hexagonal YPd₂Tl₃ [P6/mmm] by HSE06 → unit cell volume (6 atoms) 136.0 Å³
hexagonal Mo₂CSi [P6̄m2] by PBEsol → conventional cell volume (Z = 1) 49.12 Å³, volume per atom 12.28 Å³